Calculated properties

Calculations on Y2SnSe4 (space group C2/m) with optB88-vdW yield a unit cell volume of 422.2 Å³ and a number of atoms in the cell of 14.
Calculations on GeBi2Te4 (space group I-4m2) with rev-vdW-DF2 yield a volume of the conventional unit cell of 469.1 Å³ and a number of atoms in the cell of 14.
Calculations on Cd4SnSTe2Se2 (space group C2/m) with DFT (r2SCAN) yield a unit cell volume (20 atoms) of 509.4 Å³ and a volume per atom of 25.47 Å³.
With DFT (PBEsol), we obtain for Cd2PCl (space group P3m1) a unit cell volume (4 atoms) of 108.3 Å³.
With DFT (r2SCAN), we obtain for Ga4Pu (space group Imma) a unit cell volume (Z = 4) of 377.2 Å³.
Calculations on Al3Cs6F14H4K3 (space group Immm) with DFT (r2SCAN) yield a unit cell volume of 1045 Å³, a number of atoms in the cell of 60 and a volume per atom of 17.41 Å³.
Calculations on PtPdGeSi (space group Pmc21) with DFT (r2SCAN) yield a unit cell volume of 124.9 Å³, a number of formula units Z of 2 and a volume per atom of 15.62 Å³.
With SevenNet-l3i5 (machine-learned potential), we obtain for Cd2SeTe (space group P-4m2) a volume of the conventional unit cell of 132.2 Å³ and a number of formula units Z of 1.